Calculated properties

intermetallic Mn2IrAu (P4/mmm, No. 123) by DFT-PBEsol (remark: not the ground state) → cell volume 57.24 Å³, number of formula units Z 1, volume per atom 14.31 Å³
B4Al2P5As (Pmm2) by DFT-PBEsol → cell volume 174.1 Å³, number of atoms in the cell 12
La3Ge2Cl (Immm, No. 71) by DFT-r2SCAN → cell volume (Z = 2) 356.6 Å³
InBPSb (R3m, No. 160) by DFT-PBEsol → cell volume (hexagonal axes, Z = 6) 490.9 Å³
Pb3Te2Br2 (P-1, No. 2) by PET-MAD-S 1.6 (machine-learned potential) → cell volume 271.3 Å³, number of atoms in the cell 7
gold indium gallium oxide AuInGa14O24 (P1, No. 1) by r2SCANh → cell volume (40 atoms) 436.0 Å³
Sc(CN2)F (Amm2, No. 38) by DFT-HSE06 → cell volume 126.6 Å³, number of formula units Z 2
intermetallic Pd8Ga2Bi (C2/m, No. 12) by SevenNet-0 (machine-learned potential) → cell volume (22 atoms) 358.4 Å³
lithium iron antimonide Li4FeSb2 (P4/nmm, No. 129) by DFT-r2SCAN → cell volume (Z = 2) 263.1 Å³, volume per atom 18.79 Å³
ZnAsSe (P-3m1, No. 164) by DFT-PBEsol → cell volume 150.7 Å³, number of atoms in the cell 6
intermetallic MoMn4 (I4/m, No. 87) by MACE-MPA-0 (machine-learned potential) → cell volume (10 atoms) 122.5 Å³
intermetallic Co6CuRuAl4 (I4mm, No. 107) by BEEF-vdW → cell volume 291.2 Å³, number of formula units Z 2, volume per atom 12.13 Å³
barium copper tin selenide BaCu2SnSe4 (Ama2, No. 40) by DFT-r2SCAN → cell volume (Z = 4) 854.4 Å³
Mg2Zn3CdSe4Te2 (Cm) by r2SCAN+rVV10 → cell volume 639.0 Å³, number of atoms in the cell 24, volume per atom 26.62 Å³
intermetallic SrLa2Hg3 (P4/mmm, No. 123) by vdW-DF2 → cell volume 188.1 Å³, number of formula units Z 1
rock salt PbSe by DFT-PBEsol → cell volume (8 atoms) 227.4 Å³
ZrSc2Ru3P3 (Amm2) by DFT (LDA) → cell volume 261.2 Å³, number of formula units Z 2
indium gallium oxide InGaO3 (R32, No. 155) by MACE-MPA-0 (machine-learned potential) → cell volume (hexagonal axes, 30 atoms) 346.5 Å³
rubidium lithium chloride RbLiCl2 (Cmcm, No. 63) by r2SCAN+rVV10 → cell volume 416.5 Å³, number of formula units Z 4
CdZn4Te4S (I-4, No. 82) by Stillinger-Weber (force field) → cell volume (20 atoms) 550.5 Å³, volume per atom 27.52 Å³
RbZn4P2As (P4/mmm, No. 123) by PBEsol+SOC → cell volume 165.5 Å³, number of atoms in the cell 8
magnesium cadmium lead oxide MgCdPbO4 (Imma, No. 74) by DFT (LDA) → cell volume (Z = 4) 361.7 Å³
RbLiSnBr5Cl (P1, No. 1) by DFT-r2SCAN → cell volume (Z = 1) 310.1 Å³
mercury cadmium zinc selenide HgCd2ZnSe4 (P-42m, No. 111) by r2SCAN+rVV10 → cell volume 215.3 Å³, number of formula units Z 1